| Crystal | Space group | Functional | Result |
|---|---|---|---|
| BaSn2Sb2 | R-3m | r2SCAN+rVV10 | total solar absorptance of an opaque surface 57 %; T_vis of a 10 nm film 25 %; spectral width of the hyperbolic regime 0.00 eV; absorptive part ε2 of the interband dielectric function averaged from 800 to 2500 nm 3.8 |
| Sb4Te2Se | R-3m | r2SCAN+rVV10 | total solar absorptance of an opaque surface 38 %; T_vis of a 10 nm film 8 %; spectral width of the hyperbolic regime 0.00 eV; absorptive part ε2 of the interband dielectric function averaged from 800 to 2500 nm 24 |
| EuZnPH | P6_3mc | r²SCAN | total solar absorptance of an opaque surface 73 %; T_vis of a 10 nm film 67 %; spectral width of the hyperbolic regime 0.00 eV; absorptive part ε2 of the interband dielectric function averaged from 800 to 2500 nm 6.5 |
| SrIr2Ga2 | Fddd | r²SCAN | total solar absorptance of an opaque surface 50 %; T_vis of a 10 nm film 32 %; spectral width of the hyperbolic regime 0.00 eV; absorptive part ε2 of the interband dielectric function averaged from 800 to 2500 nm 33 |
| cubic YH3 | - | r²SCAN | total solar absorptance of an opaque surface 63 %; T_vis of a 10 nm film 34 %; absorptive part ε2 of the interband dielectric function averaged from 800 to 2500 nm 7.9 |